When thallium lead iodide (Cmcm) is calculated with AM05, the cell volume is 829.9 Å³, the number of atoms in the cell is 20 and the volume per atom is 41.50 Å³.
When Ga2Al2B3P7 (R3m) is calculated with MACE-MPA-0 (machine-learned potential), the unit cell volume (hexagonal axes) is 697.2 Å³, the number of formula units Z is 3 and the volume per atom is 16.60 Å³.
When 24R-silicon carbide (R3m) is calculated with MEAM (force field), the unit cell volume (hexagonal axes) is 497.0 Å³, the number of formula units Z is 24 and the volume per atom is 10.35 Å³.
We ran PBE0+SOC on Li2SiWO6 (R3) and found that its volume of the conventional unit cell (hexagonal axes) is 291.0 Å³, its number of formula units Z is 3 and its volume per atom is 9.699 Å³.
We ran DFT-r2SCAN on Fe12GeSi8Te3 (P4mm) and found that its unit cell volume is 353.5 Å³, its number of formula units Z is 1 and its volume per atom is 14.73 Å³.
We ran rMS-RPBEl on Al4P3Sb (P3m1) and found that its conventional cell volume is 183.9 Å³, its number of atoms in the cell is 8 and its volume per atom is 22.99 Å³.
We ran RPBE+D3 on corundum-type indium oxide (R-3c) and found that its cell volume V (hexagonal axes) is 400.7 Å³ and its number of atoms in the cell is 30.
We ran mBEEF on ordered Sr0.25Ba0.75S (P4/mmm) and found that its unit-cell volume (8 atoms) is 257.8 Å³.
We ran DFT-r2SCAN on Sc3In2YN6 (P2/m) and found that its unit cell volume (12 atoms) is 149.5 Å³.
We ran r2SCAN+U on LiNiF4 (C2) and found that its unit-cell volume is 374.4 Å³, its number of formula units Z is 6 and its volume per atom is 10.40 Å³.
When Ge2SiC (R3m) is calculated with DFT (LDA), the unit cell volume (hexagonal axes, 12 atoms) is 181.5 Å³.
When Cu3IrIn8 (Pm-3m) is calculated with BEEF-vdW, the cell volume is 272.7 Å³ and the number of formula units Z is 1.
We ran r2SCAN+rVV10 on YbIn2Se4 (Cccm) and found that its unit-cell volume (Z = 4) is 747.6 Å³.
When PdCu6Ge (P-6m2) is calculated with DFT-PBEsol, the unit cell volume is 97.57 Å³ and the number of atoms in the cell is 8.
When TiW3 (Immm) is calculated with DFT-r2SCAN, the volume of the unit cell is 126.5 Å³, the number of atoms in the cell is 8 and the volume per atom is 15.81 Å³.
When GeC (P63/mmc) is calculated with rev-vdW-DF2, the conventional cell volume is 64.95 Å³ and the number of atoms in the cell is 4.
We ran MACE-MPA-0 (machine-learned potential) on PdNiGe (P6_3/mmc) and found that its unit cell volume (Z = 2) is 83.00 Å³.
When LaYMgAl (Imm2) is calculated with PET-OMat-S (machine-learned potential), the cell volume V is 215.2 Å³ and the number of formula units Z is 2.
When Co5Si2 (R-3m) is calculated with DFT-PBE, the unit cell volume (hexagonal axes, 42 atoms) is 454.9 Å³.
We ran DFT-PBEsol on Al9Ni4Pt2 (R3) and found that its cell volume V (hexagonal axes, Z = 3) is 645.7 Å³.
We ran DFT-r2SCAN on Ba2Pd2SiGe5 (Amm2) and found that its unit cell volume is 428.9 Å³ and its number of formula units Z is 2.
We ran DFT-PBEsol on CsAlAsH (P3m1) and found that its unit-cell volume is 96.35 Å³, its number of atoms in the cell is 4 and its volume per atom is 24.09 Å³.
When Mg3Hg2S4Se (I-4m2) is calculated with DFT-r2SCAN, the cell volume is 491.5 Å³, the number of formula units Z is 2 and the volume per atom is 24.57 Å³.
We ran r2SCAN+SOC on CuAg3Al3 (R3) and found that its volume of the unit cell (hexagonal axes, Z = 3) is 325.7 Å³ and its volume per atom is 15.51 Å³.